Ag$_{3}$BiS$_{4}$ (C2/m) by PBEsol → mean atomic volume 20 A^3/atom
BSi$_{2}$As (I-42d), (001) biaxial strain, ε = +0.75% by HSE06 → theoretical energy gap 0.6 eV
YTiF$_{6}$ (Immm) by r²SCAN+U and HSE06 (remark: has imaginary modes) → ε$_{s}$ 6
BaCu$_{4}$P$_{2}$ (110) (C2/m), thickness t = 7.6 Å by HSEsol+SOC (remark: doubtful: it includes the strain energy of another functional's geometry) → specific surface energy 0.9 J/m^2
P63/mmc Tb(0001) on Fm-3m ZrO2(111) by r²SCAN+rVV10 (remark: this method failed a lab check: work of separation) → work per unit area to separate the interface into two free surfaces 2.07 J/m^2
LiAg$_{4}$ (Immm) by HSE06 → mean atomic volume 17 A^3/atom
Rb$_{2}$Te$_{3}$ (Pnma) by r²SCAN+rVV10 → band gap pressure coefficient 96.8 meV/GPa, theoretical band gap volume deformation potential -1.44 eV, incompressibility K 14.8 GPa
Ca$_{2}$HfNbSb$_{4}$ (P2/m) by MACE-MPA-0 (machine-learned potential) → incompressibility 53 GPa
Ga$_{2}$GeO$_{5}$ (Cmcm) by r2SCAN → B/G 2.56, longitudinal sound velocity 7.47 km s⁻¹, transverse sound velocity 3.78 km s⁻¹, Debye sound velocity v$_{D}$ 4.24 km s⁻¹, Debye temperature (Θ$_{D}$) 573 K, minimum lattice thermal conductivity κ$_{min}$ 1.7 W m-1 K-1
M-Nb2O5 (I4/mmm), O vacancy, site 16l at 0.07 0.21 0 by r²SCAN with HSE06 band edges (remark: further charges may be stable; By its imaginary polar vibration the perfect crystal would distort at 0 K, and these numbers are for the undistorted form) → (2+/1+) level relative to the valence band maximum 2.84 eV, (2+/1+) level's depth below the conduction band minimum 0.01 eV, (1+/0) level relative to the valence band maximum 2.85 eV, (1+/0) level's depth below the conduction band minimum 0.00 eV
ordered Cs$_{0.5}$Li$_{0.5}$ZnCl$_{3}$ (C2/c) by r²SCAN+rVV10 → average Bader volume of Cs 36.8 Å³, average Bader volume of Li 3.7 Å³, average Bader volume of Zn 12.7 Å³, average Bader volume of Cl 33.0 Å³
CaCrO(PO$_{4}$) (C2/c) by r²SCAN+U → ΔE$_{hull}$ 65 meV per atom, density 3.76 g cm⁻³
RhCu$_{4}$ (I4/m) by MACE-MPA-0 (machine-learned potential) → incompressibility 152 GPa
Hf2ON2 (P1) by r2SCAN → elastic constant C$_{24}$ -0.5 GPa, elastic constant C$_{25}$ -2.0 GPa, elastic constant C$_{26}$ -6.4 GPa, elastic constant C$_{34}$ -0.1 GPa, elastic constant C$_{35}$ -0.4 GPa, elastic constant C$_{36}$ 7.0 GPa
YAB (YAl$_{3}$(BO$_{3}$)$_{4}$) (R32), Al$_{\mathrm{Y}}$ by r²SCAN with HSE06 band edges → (0/1-) level relative to the valence band maximum 6.12 eV, (0/1-) level's depth below the conduction band minimum 1.24 eV, (1-/2-) level relative to the valence band maximum 6.75 eV, (1-/2-) level's depth below the conduction band minimum 0.62 eV
NdPtGa (Pnma) by r2SCAN → total DOS at the Fermi energy calculated with SOC 0.52 per eV per atom
Dy$_{3}$Cu$_{4}$Ge$_{4}$ (Immm) by r2SCAN → phonon energy ħω below which 50% of the resistivity ρ(77 K) arises 12 meV
Mn$_{2}$Co$_{2}$Al$_{7}$ (C2/m) by BEEF-vdW → net magnetic moment μ 0.4 μ_B/atom
La3Rh2 (R-3c) by r2SCAN → optical absorption per unit volume of a small spherical particle in water between 400 and 700 nm 14 μm²/μm³, optical absorption per unit volume of a small spherical particle in water between 700 and 1350 nm 5.4 μm²/μm³
Rh$_{2}$Ga$_{3}$ (P-3m1) by r2SCAN → DOS at the Fermi level 0.57 per eV per atom
ZnAl$_{2}$Te$_{4}$ (I-4), In$_{\mathrm{Zn}}$ by r²SCAN+rVV10 with HSE06 band edges (remark: further charges may be stable) → no-phonon line energy for hole trapping by the defect in charge state -1 1.82 eV, Franck–Condon relaxation energy on hole trapping by the -1 charge state 0.60 eV, mean phonon energy ħω for hole capture at q = -1 13 meV, lower bound on the Huang–Rhys factor S for hole capture in charge state -1 46.2, classical nonradiative hole-trapping barrier (defect charge -1 before capture) 0.62 eV, emission peak energy for radiative hole capture in charge state -1 1.22 eV
La2MgTiO6 (P21/c), F on O's site, site 4e at 0.33 0.22 0.04 by r²SCAN with HSE06 band edges (remark: further charges may be stable) → no-phonon line energy for hole trapping by the defect in charge state 0 4.10 eV, Franck–Condon relaxation energy on hole trapping by the 0 charge state 0.97 eV, mean phonon energy ħω for hole capture at q = 0 69 meV, lower bound on the Huang–Rhys factor S for hole capture in charge state 0 13.9, classical nonradiative hole-trapping barrier (defect charge 0 before capture) 2.54 eV, emission peak energy for radiative hole capture in charge state 0 3.14 eV
tI32-BaGe$_{3}$ by r2SCAN → worst-axis resistivity scaling figure of merit ρ$_{0}$ × λ 59.2 ×10⁻¹⁶ Ω m²
MgCd$_{2}$Se$_{2}$S (Cmc2$_{1}$) by r²SCAN+rVV10 → electric field gradient (EFG) V$_{zz}$ at magnesium nuclei -0.44 ×10²¹ V/m², asymmetry parameter of the electric field gradient at Mg 0.80, absolute value of eQV_zz/h at the magnesium nucleus 2.12 MHz, highest-frequency Mg NQR line 0.580 MHz, electric field gradient (EFG) V$_{zz}$ at cadmium nuclei -1.29 ×10²¹ V/m², asymmetry parameter of the electric field gradient at Cd 0.74